Computed values

r2SCAN+U run on Li3Cr3GeO8 (R-3m) finished: magnetic moment = 0.00 μB/formula unit
DFT-r2SCAN run on Na₂MnZrSe₄ (I4̄) finished: magnetic moment = 0.00 μB/formula unit
DFT-r2SCAN run on MnFeBe4 (F-43m) finished: magnetic moment = 3.91 μB/formula unit
B1WC run on CuBi₂F₈ (C2/m) (remark: another spin order may be lower) finished: magnetic moment = 1.00 μB/formula unit
AM05 run on LaFeTe3 (Pm-3m) (remark: another spin order may be lower) finished: magnetic moment = 2.90 μB/formula unit
B3LYP run on Pb₇BeTi₈O₂₄ (Pm) finished: magnetic moment = 0.00 μB/formula unit
DFT-PBEsol run on Ni₄Cu₅ (I4/mmm) finished: magnetic moment = 0.47 μB/formula unit
DFT (LDA) run on CrGeF6 (R-3) (remark: another spin order may be lower) finished: magnetic moment = 4.0 μB/formula unit
DFT-HSE06 run on chalcopyrite Ga₂AsP finished: magnetic moment = 0.00 μB/formula unit
DFT-r2SCAN run on AlVO₄ (aluminum vanadate) (P1̄) finished: magnetic moment = 0.00 μB/formula unit
DFT-r2SCAN run on TiTa₂V₂C₃ (R3̄m) finished: magnetic moment = 0.00 μB/formula unit
DFT-r2SCAN run on GdIn₃ (Pm3̄m) (remark: in its own antiferromagnetic order) finished: magnetic moment = 0.00 μB/formula unit
DFT-r2SCAN run on Nb₇Fe₃B₈ (P6/mmm) finished: magnetic moment = 2.15 μB/formula unit
DFT-r2SCAN run on ZrMoMn (Imma) finished: magnetic moment = 0.00 μB/formula unit
r2SCAN+rVV10 run on CuPI5 (P21) finished: magnetic moment = 0.00 μB/formula unit
DFT-r2SCAN run on TaB (I41/amd) finished: magnetic moment = 0.00 μB/formula unit
DFT-r2SCAN run on NaSn₂Sb₂ (P3̄m1) finished: magnetic moment = 0.00 μB/formula unit
DFT-HSE06 run on CeY₃Pa₄C₈ (R3̄m) finished: magnetic moment = 0.00 μB/formula unit
PBE0 run on gamma-Ni₃₁Si₁₂ finished: magnetic moment = 0.00 μB/formula unit
r2SCAN+U run on K₂FeAlB₂P₄O₁₆(OH)₂ (P1) finished: magnetic moment = 0.00 μB/formula unit
r2SCAN+rVV10 run on Cu2HgSnTe3S (Cm) finished: magnetic moment = 0.00 μB/formula unit
DFT-r2SCAN run on Fe₇Ga (I4/mmm) finished: magnetic moment = 17.83 μB/formula unit
DFT-r2SCAN run on Ni₃IrZn₄ (P4/mmm) finished: magnetic moment = 0.00 μB/formula unit
DFT-PBE run on Mn₆Ni₈Au₈Si₇ (Fm3̄m) (remark: another spin order may be lower) finished: magnetic moment = 24.30 μB/formula unit